Computed values

crystal  symmetry  case  theory  remark  binding energy for Fermi energy at mid-gap (positive = bound) [eV]
o-HfO2  Pca21, #29  Ti_Hf–V_Hf center  DFT-HSE06  Ti_Hf–v_Hf(-4) may not be converged; Ti_Hf–v_Hf can rearrange into a lower defect; v_Hf(-4) may not be converged; v_Hf can rearrange into a lower defect  0.55